Calculated properties

compound, symmetry, system, theory, remark, result
PbTi3O7, P21/m, "Tl on Pb's site, in the growth that favours it most", r2SCAN with HSE06 band edges, -, "formation energy (charge +1, Fermi level at VBM) -0.54 eV; formation energy (charge 0, Fermi level at VBM) 0.94 eV; formation energy (charge -1, Fermi level at VBM) 2.11 eV"
monoclinic Ag1 In1 Se1 Te1, "Cc, No. 9", "substitutional fluorine impurity at the selenium site, in the growth regime where the defect forms most readily", r2SCAN+rVV10 with HSE06 band edges, further charges may be stable, "formation energy (charge +1, Fermi level at VBM) 0.86 eV; formation energy (charge -1, Fermi level at VBM) 2.58 eV; formation energy (charge -2, Fermi level at VBM) 4.23 eV"
Ca3HfZr2N6, C2/m, "N vacancy, site 4i at 0.17 0 0.06, in the growth that favours it most", r2SCAN with HSE06 band edges, further charges may be stable, "formation energy (charge +3, Fermi level at VBM) -2.79 eV; formation energy (charge +2, Fermi level at VBM) -2.41 eV"
tetragonal Ag1 Cd2 In1 Se4, "I-42m, No. 121", "indium vacancy, in the growth regime where the defect forms most readily", r2SCAN+rVV10 with HSE06 band edges, further charges may be stable, "formation energy (charge +3, Fermi level at VBM) 2.17 eV; formation energy (charge +2, Fermi level at VBM) 1.95 eV; formation energy (charge +1, Fermi level at VBM) 2.19 eV; formation energy (charge 0, Fermi level at VBM) 2.37 eV; formation energy (charge -1, Fermi level at VBM) 3.07 eV; formation energy (charge -2, Fermi level at VBM) 4.00 eV"
monoclinic La1 O6 Y3, "C2, No. 5", "substitutional chlorine impurity at the oxygen site, Wyckoff position 4c at (0.16, 0.41, 0.02), growth conditions giving the defect its lowest formation energy", r2SCAN with HSE06 band edges, further charges may be stable, "formation energy (charge +1, Fermi level at VBM) -2.13 eV"
monoclinic ordered TiPtSn0.5Si0.5, "Pm, No. 6", "substitutional phosphorus impurity at the silicon site, Wyckoff site 1b, x = 0.12, y = 0.5, z = 0.88, growth conditions minimizing the defect formation energy", r2SCAN with HSE06 band edges, further charges may be stable, "formation energy (charge +1, Fermi level at VBM) -0.17 eV; formation energy (charge 0, Fermi level at VBM) 1.25 eV"
Mg3Al2Si3O12 garnet, -, "oxygen vacancy, in the growth regime where the defect forms most readily", r2SCAN with HSE06 band edges, further charges may be stable, "formation energy (charge +2, Fermi level at VBM) -5.99 eV; formation energy (charge +1, Fermi level at VBM) -1.87 eV; formation energy (charge 0, Fermi level at VBM) 1.78 eV"
CaMg2As2, P-3m1, "interstitial H, in the growth that favours it most", r2SCAN with HSE06 band edges, -, "formation energy (charge +1, Fermi level at VBM) 1.08 eV; formation energy (charge 0, Fermi level at VBM) 2.22 eV; formation energy (charge -1, Fermi level at VBM) 2.93 eV"